DFT results

Calculations on BaSnF6 [Cmme] with PBEsol yield a cell volume of 468.9 Å³ and a number of formula units Z of 4.

Calculations on cadmoselite (CdSe) with PBEsol yield a unit cell volume of 113.0 Å³ and a number of atoms in the cell of 4.

Calculations on AlNiCoTi [P4mm] with PBE yield a conventional cell volume (Z = 1) of 50.97 Å³.

With PET-OMAD-S+D3(BJ) (machine-learned potential), we obtain for Sb4S3Se3 [Pm] a volume of the conventional unit cell of 462.8 Å³, a number of formula units Z of 2 and a volume per atom of 23.14 Å³.

Calculations on PbZr2SiO8 [I-4m2] with PBEsol yield a cell volume V of 297.7 Å³ and a number of atoms in the cell of 24.

Calculations on Bi2HgO6 [P42/mnm] with MACE-MPA-0 (machine-learned potential) yield a conventional cell volume (18 atoms) of 269.7 Å³.

Calculations on AlLaPbO4 [I4mm] with LDA yield a unit cell volume (14 atoms) of 174.5 Å³ and a volume per atom of 12.46 Å³.

With SevenNet-0 (machine-learned potential), we obtain for Nb2Y2SiO9 [C2/m] a cell volume V (56 atoms) of 701.3 Å³.

Calculations on Ti7Ge [P222] with r2SCAN yield a volume of the conventional unit cell of 405.4 Å³, a number of formula units Z of 3 and a volume per atom of 16.89 Å³.

Calculations on PtNiTa [C2/m] with PBEsol yield a unit cell volume (Z = 8) of 348.1 Å³.

With BEEF-vdW, we obtain for Al4ZnNi [I41/amd] a conventional cell volume (24 atoms) of 397.1 Å³ and a volume per atom of 16.54 Å³.

Calculations on Ni7Mg2 [C2/m] with PBEsol yield a unit-cell volume of 216.2 Å³ and a number of atoms in the cell of 18.